## Ga3AlO6 (Cm)
DFT (PBEsol) results
orientation-averaged linear thermal expansion coefficient αL(300 K): 5.026 10⁻⁶/K
Grüneisen γ(300 K): 0.901
constant-pressure heat capacity at room temperature: 181.4 J/(mol K)
entropy at 298.15 K: 165.7 J/(mol K)